crystal  space group  system  measured  functional  result
delta-WC  -  (0001) biaxial strain, ε∥ = +3%, ε⊥ = 0  unstrained WC (P-6m2): resistivity 19.2 μΩ cm (printed as conductivity); unstrained WC (WC type, P-6m2): resistivity 19.2 μΩ cm  DFT (PBEsol)  lowest optical phonon at the zone centre (negative if imaginary) 531.3 cm⁻¹; resistivity from phonons at 300 K (in the basal plane) 13.05 μΩ cm; resistivity from phonons at 300 K (along c) 18.51 μΩ cm; electron-phonon coupling constant λ 0.171; electrons' mean free path at 300 K 19.13 nm
α-Ti  -  (0001) in-plane biaxial strain of +1.6%  -  GFN1-xTB (tight binding)  lowest optical phonon at the zone centre (negative if imaginary) 155.1 cm⁻¹
α-NiS  P6₃/mmc  -  -  DFT (r2SCAN)  lowest optical phonon at the zone centre (negative if imaginary) 96.95 cm⁻¹
Ga₂AsSb  P3m1  keeping the In₂AsSb lattice  -  PET-MAD-S 1.6 (machine-learned potential)  lowest optical phonon at the zone centre (negative if imaginary) 61.82 cm⁻¹